With r2SCAN, we obtain for TiCr$_{2}$Mn$_{3}$ [P4/mmm, no. 123] an abs(C$_{Q}$) for Cr of 3.28 MHz and a highest nuclear quadrupole resonance frequency of chromium of 1.64 MHz. Calculations on CaCe$_{2}$S$_{2}$F$_{4}$ [I4/mmm, no. 139] with r2SCAN yield an abs(C$_{Q}$) for S of 3.64 MHz, a highest nuclear quadrupole resonance frequency of sulfur of 1.82 MHz, an electric field gradient V$_{zz}$ at F of -1.21 ×10²¹ V/m² and a F quadrupolar asymmetry parameter η$_{Q}$ of 0.44. With r2SCAN, we obtain for Y$_{2}$Zn$_{6}$In [P$\bar{3}$m1, no. 164] an abs(C$_{Q}$) for In of 76.1 MHz and a highest nuclear quadrupole resonance frequency of indium of 12.7 MHz. With r²SCAN+rVV10, we obtain for SrZrBi$_{2}$ [R$\bar{3}$m, no. 166] an abs(C$_{Q}$) for Zr of 11.4 MHz, a highest nuclear quadrupole resonance frequency of zirconium of 3.42 MHz, an electric field gradient V$_{zz}$ at Bi of -8.07 ×10²¹ V/m², a Bi quadrupolar asymmetry parameter η$_{Q}$ of 0.00, an abs(C$_{Q}$) for Bi of 82.3 MHz and a highest nuclear quadrupole resonance frequency of bismuth of 13.7 MHz. Calculations on BaAsS$_{2}$ [C2, no. 5] with r²SCAN+rVV10 yield an abs(C$_{Q}$) for As of 148 MHz and a highest nuclear quadrupole resonance frequency of arsenic of 76.6 MHz. Calculations on ScTaAg [P4/nmm, no. 129] with r2SCAN yield an abs(C$_{Q}$) for Ta of 1506 MHz, a highest nuclear quadrupole resonance frequency of tantalum of 323 MHz, an electric field gradient V$_{zz}$ at Ag of -5.82 ×10²¹ V/m² and an Ag quadrupolar asymmetry parameter η$_{Q}$ of 0.00. With r²SCAN+rVV10, we obtain for CsCaIrCl$_{6}$ [P312, no. 149] an abs(C$_{Q}$) for Ca of 1.39 MHz, a highest nuclear quadrupole resonance frequency of calcium of 0.298 MHz, an electric field gradient V$_{zz}$ at Cl of 18.6 ×10²¹ V/m², a Cl quadrupolar asymmetry parameter η$_{Q}$ of 0.26, an abs(C$_{Q}$) for Cl of 36.8 MHz and a highest nuclear quadrupole resonance frequency of chlorine of 18.6 MHz. With r2SCAN, we obtain for La$_{2}$MgCu$_{3}$Ge$_{4}$ [P$\bar{4}$m2, no. 115] an abs(C$_{Q}$) for Mg of 3.03 MHz and a highest nuclear quadrupole resonance frequency of magnesium of 0.909 MHz. Calculations on K$_{2}$Co$_{2}$PdO$_{6}$ [C2/m, no. 12] with r²SCAN+U yield an abs(C$_{Q}$) for Co of 8.70 MHz and a highest nuclear quadrupole resonance frequency of cobalt of 1.86 MHz. With r²SCAN+U+rVV10, we obtain for KCu$_{2}$HfBr$_{8}$ [P$\bar{1}$, no. 2] an abs(C$_{Q}$) for Cu of 32.1 MHz, a highest nuclear quadrupole resonance frequency of copper of 17.2 MHz, an electric field gradient V$_{zz}$ at Hf of -16.7 ×10²¹ V/m², a Hf quadrupolar asymmetry parameter η$_{Q}$ of 0.39, an abs(C$_{Q}$) for Hf of 1360 MHz and a highest nuclear quadrupole resonance frequency of hafnium of 287 MHz. With r2SCAN, we obtain for K$_{2}$Ca$_{2}$Si$_{2}$O$_{7}$ [P$\bar{3}$1m, no. 162] an abs(C$_{Q}$) for Ca of 0.766 MHz, a highest nuclear quadrupole resonance frequency of calcium of 0.164 MHz, an electric field gradient V$_{zz}$ at Si of 3.84 ×10²¹ V/m² and a Si quadrupolar asymmetry parameter η$_{Q}$ of 0.00. With r2SCAN, we obtain for BaMn$_{2}$Sn$_{2}$ [I4/mmm, no. 139] an abs(C$_{Q}$) for Mn of 2.25 MHz, a highest nuclear quadrupole resonance frequency of manganese of 0.674 MHz, an electric field gradient V$_{zz}$ at Sn of 19.8 ×10²¹ V/m² and a Sn quadrupolar asymmetry parameter η$_{Q}$ of 0.00. With r2SCAN, we obtain for Ca$_{2}$MgSnN [P4/mmm, no. 123] an abs(C$_{Q}$) for N of 0.664 MHz and a highest nuclear quadrupole resonance frequency of nitrogen of 0.498 MHz. Calculations on K$_{3}$Ce$_{3}$ThSe$_{8}$ [R$\bar{3}$m, no. 166] with r²SCAN+rVV10 yield an abs(C$_{Q}$) for Th of 909 MHz and a highest nuclear quadrupole resonance frequency of thorium of 273 MHz. Calculations on LaCuAg$_{2}$ [C2/c, no. 15] with r2SCAN yield an abs(C$_{Q}$) for Cu of 38.7 MHz, a highest nuclear quadrupole resonance frequency of copper of 19.4 MHz, an electric field gradient V$_{zz}$ at Ag of -7.88 ×10²¹ V/m² and an Ag quadrupolar asymmetry parameter η$_{Q}$ of 0.36. With r2SCAN, we obtain for Sc$_{2}$ZrPd$_{4}$Ge$_{4}$ [Immm, no. 71] an abs(C$_{Q}$) for Zr of 7.76 MHz, a highest nuclear quadrupole resonance frequency of zirconium of 2.13 MHz, an electric field gradient V$_{zz}$ at Pd of -3.17 ×10²¹ V/m², a Pd quadrupolar asymmetry parameter η$_{Q}$ of 0.32, an abs(C$_{Q}$) for Pd of 50.5 MHz and a highest nuclear quadrupole resonance frequency of palladium of 14.9 MHz.